DFT results

## monoclinic MgCd2ZnSb4 (P21)
HSE06 results
magnetic moment: 0.00 μB per formula unit

## monoclinic Ca2Ti3O8 (C2/m)
HSE06 results
net moment: 0.00 μB/formula unit

## cubic Ca3FeO4 (Pm-3m)
HSEsol results
remark: another spin order may be lower
magnetic moment per formula unit: 4.0 μB

## CaI2 (P-3m1)
r²SCAN+rVV10 results
total magnetic moment: 0.00 μB/formula unit

## monoclinic BaSr3Ce2O6 (C2)
PBEsol results
remark: another spin order may be lower
total spin moment: 1.98 μB per formula unit

## orthorhombic Ag3U4O13 (Amm2)
r²SCAN+U results
total spin moment: 0.50 μB per formula unit

## tetragonal BaFeCoP2 (I-4m2)
r2SCAN results
magnetic moment per formula unit: 0.00 μB

## In2SnSe (I-42d)
HSE06+D3 results
total magnetic moment: 0.00 μB per formula unit

## Fe2Co3Ni3 (P-4m2)
MS2 results
remark: another spin order may be lower
net magnetic moment: 12.51 μB per formula unit

## orthorhombic Sr2LaO3 (Pnma)
r2SCAN results
magnetic moment per formula unit: 0.00 μB

## monoclinic FePtNi4 (P2/m)
r2SCAN results
remark: another spin order may be lower
net moment per formula unit: 6.60 μB

## monoclinic Na2UHf2Se6 (C2/m)
r²SCAN+rVV10 results
M_tot: 3.45 μB per formula unit

## trigonal Sc3SbSe2 (P-3m1)
r2SCAN results
magnetic moment: 0.00 μB/formula unit

## orthorhombic CsVB2O6 (Pmn21)
r2SCAN results
total magnetic moment: 0.00 μB per formula unit

## cubic Ba2ZnMoO6 (Fm-3m)
r²SCAN+rVV10 results
total spin moment: 0.00 μB/formula unit

## Li3CoO4 (Cmmm)
AM05+SOC results
remark: not the ground state
total spin moment: 2.01 μB/formula unit

## orthorhombic Fe5CoGa6 (Cmmm)
r2SCAN results
net moment per formula unit: 1.19 μB

## anti-ThCr2Si2-type Gd2BiO2
HSE06 results
remark: other calculations of this phase find no net moment
magnetic moment: 13.99 μB per formula unit

## orthorhombic BaFe2(P2O7)F2 (Pmmn)
r²SCAN+U results
magnetic moment per formula unit: 0.00 μB

## cubic TmIr2 (Fd-3m)
r2SCAN results
remark: 4f moments left out
total magnetic moment: 0.00 μB per formula unit

## L10 FeNi
mBEEF results
total magnetic moment per formula unit: 3.45 μB

## YWN3 (Pna21)
r2SCAN results
net magnetic moment: 0.00 μB/formula unit

## Nb2MoReS8 (P3m1)
r²SCAN+rVV10 results
remark: another spin order may be lower
total magnetic moment: 2.14 μB/formula unit

## cubic TlCuF3 (Pm-3m)
r²SCAN+rVV10 results
net magnetic moment: 1.0 μB per formula unit